| Crystal | Symmetry | Theory | Enthalpy of formation [eV per atom] |
|---|---|---|---|
| rhombohedral MoBa₃O₆ | R-3 | r²SCAN+rVV10 | -2.80 |
| Y2Pt3CuSi4 | P-4m2 | r²SCAN | -1.05 |
| tetragonal Ga₂In₅Sb₇ | I-4m2 | r²SCAN+D3(BJ) | -0.20 |
| orthorhombic GaNi₅ | Cmmm | r²SCAN | -0.17 |
| tetragonal CrTlBr₂F | P4/mmm | r²SCAN+U+rVV10 | -1.48 |
| triclinic MoWO₆ | P1 | r²SCAN+U | -2.05 |
| RbLiHgTe2 | I-4m2 | r²SCAN+rVV10 | -0.88 |
| tetragonal In₆IrCa | P4/mmm | r²SCAN | -0.31 |